At the HSE06 level, MgLaAgGe2 in F222 shows a unit cell volume of 431.0 Å³ and a number of atoms in the cell of 20. At the PBE+U level, the cobalt hafnium oxide CoHf2O5 in Cmcm shows a unit cell volume (Z = 4) of 432.3 Å³. According to r2SCAN+U, CaFeP2O7 in P-1 has a conventional cell volume of 254.1 Å³, a number of atoms in the cell of 22 and a volume per atom of 11.55 Å³. At the r2SCAN level, intermetallic RuRhPt in Imm2 shows a unit-cell volume of 84.78 Å³ and a number of atoms in the cell of 6. At the PBE level, TiO2-II shows a cell volume (12 atoms) of 125.9 Å³ and a volume per atom of 10.49 Å³. At the PET-OMat-S (machine-learned potential) level, intermetallic LaCoSn6 in P4/mmm shows a cell volume of 215.0 Å³, a number of atoms in the cell of 8 and a volume per atom of 26.88 Å³. According to r2SCAN+D3, LiCl·6H2O in R-3 has a cell volume V (hexagonal axes) of 484.2 Å³ and a number of atoms in the cell of 60. At the r2SCAN+U+rVV10 level, the nickel niobium fluoride NiNbF8 in Cmmm shows a volume of the unit cell of 235.2 Å³ and a number of atoms in the cell of 20. At the PET-OMat-S+D3(BJ) (machine-learned potential) level, PbCs2Cl5Br in I4mm shows a unit cell volume of 597.7 Å³ and a number of formula units Z of 2. At the EAM (force field) level, Ni2Cu3Al3 in C2/m (remark: doubtful: it relaxed to a cell whose proportions differ from the given one's by over 8%) shows a unit-cell volume (16 atoms) of 214.4 Å³. At the r2SCAN level, CdAg2SiS3Te in Cm shows a cell volume of 387.2 Å³ and a number of formula units Z of 2. According to r2SCAN, KLi3TiO4 in P-1 has a conventional cell volume of 421.6 Å³ and a number of atoms in the cell of 36. According to r2SCAN, intermetallic SrCa3Li2 in P4mm has a unit cell volume of 228.1 Å³ and a number of atoms in the cell of 6. According to r2SCAN+rVV10, Ag4SiGeTe6 in Cm has a cell volume of 729.0 Å³ and a number of formula units Z of 2. At the EAM (force field) level, intermetallic PtPb4 in P4/nbm (remark: doubtful: it relaxed to a cell whose proportions differ from the given one's by over 8%) shows a cell volume of 291.5 Å³ and a number of atoms in the cell of 10. According to SevenNet-l3i5 (machine-learned potential), intermetallic ZrTiZn in P4/mmm has a conventional cell volume of 110.8 Å³ and a number of atoms in the cell of 6.